When tetragonal Ba₂HfReO₆ (P4/mmm, no. 123) is calculated with DFT-PBE, the unit cell volume is 140.9 Å³ and the number of atoms in the cell is 10.
When orthorhombic Pd₅As₃ (Amm2, no. 38) is calculated with r2SCAN+rVV10, the unit-cell volume (16 atoms) is 257.8 Å³.
We ran DFT-PBEsol on zinc-blende copper monobromide and found that its unit cell volume (8 atoms) is 174.6 Å³ and its volume per atom is 21.82 Å³.
We ran MS2 on rhombohedral Mg₃WO₆ (R3, no. 146) and found that its volume of the unit cell (hexagonal axes, 30 atoms) is 314.6 Å³.
We ran DFT-PBEsol on Zr3ScFeCo3 (C2/c) (remark: doubtful: it relaxed to a cell whose proportions differ from the given one's by over 8%) and found that its unit-cell volume (32 atoms) is 488.9 Å³.
We ran rev-vdW-DF2 on trigonal Sn₄HfS₄Se₆ (P3m1, no. 156) and found that its volume of the unit cell is 371.5 Å³ and its number of atoms in the cell is 15.
When cubic In₃₂P₃₁S (P4̄3m, no. 215) is calculated with r2SCAN+rVV10, the unit cell volume is 1642 Å³ and the number of formula units Z is 1.
When orthorhombic TiNi₂Si₂Bi (Pmmm, no. 47) is calculated with DFT (r2SCAN), the unit cell volume is 284.9 Å³ and the number of formula units Z is 3.
When PtNi3Si2 (P-6m2) is calculated with SevenNet-0 (machine-learned potential), the cell volume V (Z = 1) is 72.83 Å³.
When orthorhombic Mg₂CdPd₃Zn₂ (Immm, no. 71) is calculated with hybrid DFT (HSE06), the volume of the unit cell is 254.4 Å³ and the number of formula units Z is 2.
When tetragonal CaLaMgAg (P4mm, no. 99) is calculated with DFT (r2SCAN), the unit-cell volume is 115.0 Å³ and the number of atoms in the cell is 4.
We ran DFT (r2SCAN) on trigonal Mg₂Ti (P3̄m1, no. 164) and found that its unit cell volume (Z = 2) is 122.4 Å³.
When monoclinic ZnCd₂Al₃Bi₃Te₃ (Cm, no. 8) is calculated with r2SCAN+D3(BJ)-ATM, the unit cell volume is 768.6 Å³ and the number of formula units Z is 2.
When monoclinic ZrPd₈Ga₂ (C2/m, no. 12) is calculated with DFT (r2SCAN), the volume of the conventional unit cell (Z = 2) is 336.6 Å³.
When trigonal GaSiS₃ (P3̄1m, no. 162) is calculated with r2SCAN+rVV10, the volume of the conventional unit cell (10 atoms) is 199.4 Å³.
We ran RPBE on trigonal Cs₃Bi₂I₆Cl₃ (P3̄m1, no. 164) (remark: it relaxed far from the starting structure) and found that its conventional cell volume (14 atoms) is 736.8 Å³ and its volume per atom is 52.63 Å³.
We ran DFT-PBEsol on orthorhombic YBO₂Se (Cmc2₁, no. 36) and found that its unit-cell volume (20 atoms) is 381.9 Å³.
We ran hybrid DFT (HSE06) on cubic NiPd₃Si₈ (Pm3̄m, no. 221) and found that its unit cell volume is 182.0 Å³ and its number of atoms in the cell is 12.
We ran DFT (LDA) on tetragonal InScN₂ (P4/mmm, no. 123) and found that its volume of the conventional unit cell is 46.77 Å³ and its number of atoms in the cell is 4.
We ran MACE-MPA-0 (machine-learned potential) on monoclinic ScRhPt₂ (C2/m, no. 12) and found that its volume of the unit cell is 127.2 Å³ and its number of atoms in the cell is 8.
We ran DFT (r2SCAN) on tetragonal ScTiZn₄Al₂ (P4/mmm, no. 123) and found that its unit-cell volume (Z = 1) is 124.3 Å³ and its volume per atom is 15.53 Å³.
We ran PET-OMAD-S (machine-learned potential) on tetragonal In₄SbBi₃ (P4mm, no. 99) and found that its cell volume V is 229.6 Å³ and its number of atoms in the cell is 8.
When orthorhombic FeCoPtNi (Pmmm, no. 47) is calculated with DFT-PBEsol, the unit cell volume is 47.98 Å³, the number of atoms in the cell is 4 and the volume per atom is 11.99 Å³.
When monoclinic HfZrSiGeO₈ (P2, no. 3) is calculated with SevenNet-0 (machine-learned potential), the conventional cell volume is 147.8 Å³ and the number of formula units Z is 1.